Simulation summary

Ni3Sn-type Ti<sub>3</sub>In; HSE03; cell volume V 143.1 Å³; number of formula units Z 2
MnAl<sub>2</sub>VS<sub>5</sub> (No. 6); r²SCAN; unit cell volume (18 atoms) 355.7 Å³; volume per atom 19.76 Å³